crystal & symmetry & system & theory & remark & result \\
\hline
Bi$_2$Si$_2$O$_7$ & C2/m, no. 12 & F$_{O}$ defect, Wyckoff 8j, x = 0.25, y = 0.15, z = 0.25 & r2SCAN with HSE06 band edges & further charges may be stable & number of singly occupied orbitals in the +1 charge state 0.00; number of singly occupied orbitals in the 0 charge state 1 \\
chalcopyrite Ga2AsP & I-42d & As vacancy & r2SCAN with HSE06 band edges & further charges may be stable & number of singly occupied orbitals in the +3 charge state 0.00; number of singly occupied orbitals in the +1 charge state 0.00; number of singly occupied orbitals in the -1 charge state 0.00; number of singly occupied orbitals in the -2 charge state 1; number of singly occupied orbitals in the -3 charge state 0.00 \\
SrAu2O4 & I41/a & interstitial Au & r2SCAN with HSE06 band edges & - & number of singly occupied orbitals in the +1 charge state 0.00; number of singly occupied orbitals in the 0 charge state 1; number of singly occupied orbitals in the -1 charge state 2 \\
SrYF$_5$ & C2/c, no. 15 & Va$_{Y}$ defect & r2SCAN with HSE06 band edges & - & number of singly occupied orbitals in the +2 charge state 1; number of singly occupied orbitals in the +1 charge state 0.00; number of singly occupied orbitals in the 0 charge state 1; number of singly occupied orbitals in the -1 charge state 2; number of singly occupied orbitals in the -2 charge state 1; number of singly occupied orbitals in the -3 charge state 0.00 \\
monoclinic Ga$_2$Se$_3$ & - & Ga$_{i}$ defect & r2SCAN with HSE06 band edges & - & number of singly occupied orbitals in the +3 charge state 0.00; number of singly occupied orbitals in the +1 charge state 0.00; number of singly occupied orbitals in the 0 charge state 1; number of singly occupied orbitals in the -1 charge state 0.00 \\
polar orthorhombic ZrO$_2$ & - & Ta$_{Zr}$ defect & r2SCAN with HSE06 band edges & - & number of singly occupied orbitals in the +1 charge state 0.00; number of singly occupied orbitals in the 0 charge state 1; number of singly occupied orbitals in the -1 charge state 2 \\
ordered In$_{0.75}$Ga$_{0.25}$N & Cm, no. 8 & N$_{In}$ defect, 2a (0, 0, 0) & r2SCAN with HSE06 band edges & further charges may be stable & number of singly occupied orbitals in the +2 charge state 0.00; number of singly occupied orbitals in the +1 charge state 1 \\
ScOCl & Pmmn, no. 59 & Cl$_{O}$ defect & r2SCAN+rVV10 with HSE06 band edges & further charges may be stable & number of singly occupied orbitals in the +1 charge state 0.00; number of singly occupied orbitals in the 0 charge state 1; number of singly occupied orbitals in the -1 charge state 0.00 \\
Sr2Bi2O5 & P21/m & N on O's site, site 2e at 0.52 0.25 0.75 & r2SCAN with HSE06 band edges & - & number of singly occupied orbitals in the +3 charge state 2; number of singly occupied orbitals in the +2 charge state 1; number of singly occupied orbitals in the +1 charge state 0.00; number of singly occupied orbitals in the 0 charge state 1; number of singly occupied orbitals in the -1 charge state 0.00 \\
RbPt$_2$S$_3$ & R-3m, no. 166 & As$_{S}$ defect & r2SCAN with HSE06 band edges & - & number of singly occupied orbitals in the +1 charge state 0.00; number of singly occupied orbitals in the 0 charge state 1; number of singly occupied orbitals in the -1 charge state 0.00 \\
Cu$_2$HgSiS$_4$ & Pmn2$_1$, no. 31 & Va$_{S}$ defect, 2a (0, 0.36, 0.09) & r2SCAN with HSE06 band edges & - & number of singly occupied orbitals in the 0 charge state 0.00; number of singly occupied orbitals in the -1 charge state 1 \\
LaV$_3$O$_9$ & P2$_1$/m, no. 11 & vanadium interstitial & r2SCAN with HSE06 band edges & further charges may be stable & number of singly occupied orbitals in the +5 charge state 0.00; number of singly occupied orbitals in the +4 charge state 1; number of singly occupied orbitals in the +3 charge state 2; number of singly occupied orbitals in the +2 charge state 1; number of singly occupied orbitals in the 0 charge state 3 \\
Li2O & Fm-3m & interstitial O & r2SCAN with HSE06 band edges & - & number of singly occupied orbitals in the +1 charge state 1; number of singly occupied orbitals in the 0 charge state 0.00; number of singly occupied orbitals in the -1 charge state 1; number of singly occupied orbitals in the -2 charge state 0.00 \\
ordered Cd$_{0.2}$Zn$_{0.8}$Se & I-4m2, no. 119 & Fe$_{Zn}$ defect, 4e (0, 0, 0.39) & r2SCAN with HSE06 band edges & - & number of singly occupied orbitals in the +1 charge state 5; number of singly occupied orbitals in the 0 charge state 4 \\
beta-Si$_3$N$_4$ & - & Ce$_{Si}$ defect & r2SCAN with HSE06 band edges & further charges may be stable & number of singly occupied orbitals in the +1 charge state 1; number of singly occupied orbitals in the 0 charge state 0.00; number of singly occupied orbitals in the -1 charge state 1; number of singly occupied orbitals in the -2 charge state 2 \\
1T-HfS2 & P-3m1 & interstitial S & r2SCAN+rVV10 with HSE06 band edges & - & number of singly occupied orbitals in the +2 charge state 0.00; number of singly occupied orbitals in the +1 charge state 1; number of singly occupied orbitals in the 0 charge state 0.00 \\
NiBaO2 & No. 63 & O monovacancy & r2SCAN with HSE06 band edges & - & number of singly occupied orbitals in the +1 charge state 1; number of singly occupied orbitals in the -1 charge state 1 \\
Sr$_3$B$_6$O$_{11}$F$_2$ & P2$_1$, no. 4 & O$_{i}$ defect & r2SCAN with HSE06 band edges & - & number of singly occupied orbitals in the +2 charge state 0.00; number of singly occupied orbitals in the +1 charge state 1; number of singly occupied orbitals in the 0 charge state 0.00; number of singly occupied orbitals in the -1 charge state 1; number of singly occupied orbitals in the -2 charge state 0.00 \\
CuGePS & R3m, no. 160 & S$_{P}$ defect & r2SCAN with HSE06 band edges & - & number of singly occupied orbitals in the +1 charge state 0.00; number of singly occupied orbitals in the 0 charge state 1 \\
CaInF$_5$ & C2/c, no. 15 & La$_{Ca}$ defect & r2SCAN with HSE06 band edges & - & number of singly occupied orbitals in the +1 charge state 0.00; number of singly occupied orbitals in the 0 charge state 1; number of singly occupied orbitals in the -1 charge state 0.00 \\
Ag$_2$GeS$_3$ & Cmc2$_1$, no. 36 & S$_{Ge}$ defect & r2SCAN with HSE06 band edges & further charges may be stable & number of singly occupied orbitals in the 0 charge state 0.00; number of singly occupied orbitals in the -1 charge state 1; number of singly occupied orbitals in the -2 charge state 0.00 \\
Sr4Zr3TiO12 & P-1 & Zr on Sr's site, site 2i at 0.5 0.98 0.74 & r2SCAN with HSE06 band edges & further charges may be stable & number of singly occupied orbitals in the +2 charge state 0.00; number of singly occupied orbitals in the +1 charge state 1 \\
Mg$_2$NbN$_3$ & C2/c, no. 15 & W$_{Nb}$ defect & r2SCAN with HSE06 band edges & further charges may be stable & number of singly occupied orbitals in the +1 charge state 0.00; number of singly occupied orbitals in the 0 charge state 1 \\
CaIrO3-type MgGeO$_3$ & - & F$_{O}$ defect, Wyckoff position 4c at (0, 0.92, 0.25) & r2SCAN with HSE06 band edges & further charges may be stable & number of singly occupied orbitals in the +1 charge state 0.00; number of singly occupied orbitals in the 0 charge state 1 \\
Sr4RhTaO8 & Cmmm & Sr vacancy, site 4j at 0 0.15 0.5 & r2SCAN with HSE06 band edges & further charges may be stable & number of singly occupied orbitals in the -1 charge state 1; number of singly occupied orbitals in the -2 charge state 0.00 \\
AgMg2GaTe4 & I-42m & Si on Ga's site & r2SCAN+rVV10 with HSE06 band edges & - & number of singly occupied orbitals in the +1 charge state 0.00; number of singly occupied orbitals in the 0 charge state 1; number of singly occupied orbitals in the -1 charge state 0.00 \\
ordered Mg$_{0.8}$Zn$_{0.2}$Se & R3m, no. 160 & N$_{Se}$ defect, 3a (0, 0, 0.75) & r2SCAN+rVV10 with HSE06 band edges & further charges may be stable & number of singly occupied orbitals in the 0 charge state 1; number of singly occupied orbitals in the -1 charge state 0.00 \\
ordered Ga$_{0.25}$Al$_{0.75}$Sb & P-43m, no. 215 & Va$_{Ga}$ defect & r2SCAN+rVV10 with HSE06 band edges & further charges may be stable & number of singly occupied orbitals in the +3 charge state 0.00; number of singly occupied orbitals in the 0 charge state 1; number of singly occupied orbitals in the -1 charge state 2; number of singly occupied orbitals in the -2 charge state 1; number of singly occupied orbitals in the -3 charge state 0.00 \\
Al2O3 & Pbcn & N on O's site, site 8d at 0.15 0.39 0.4 & r2SCAN with HSE06 band edges & - & number of singly occupied orbitals in the +3 charge state 0.00; number of singly occupied orbitals in the +2 charge state 1; number of singly occupied orbitals in the +1 charge state 0.00; number of singly occupied orbitals in the 0 charge state 1; number of singly occupied orbitals in the -1 charge state 0.00 \\
CaB2C2 & I4/mcm & V on Ca's site & r2SCAN with HSE06 band edges & - & number of singly occupied orbitals in the +1 charge state 2; number of singly occupied orbitals in the 0 charge state 3 \\
Zn$_3$P$_2$S$_8$ & P-4n2, no. 118 & Cu$_{Zn}$ defect, 2a (0, 0, 0) & r2SCAN with HSE06 band edges & further charges may be stable & number of singly occupied orbitals in the 0 charge state 1; number of singly occupied orbitals in the -1 charge state 0.00 \\
SrY$_2$O$_4$ & Fd-3m, no. 227 & Y$_{Sr}$ defect & r2SCAN with HSE06 band edges & further charges may be stable & number of singly occupied orbitals in the +1 charge state 0.00; number of singly occupied orbitals in the 0 charge state 1 \\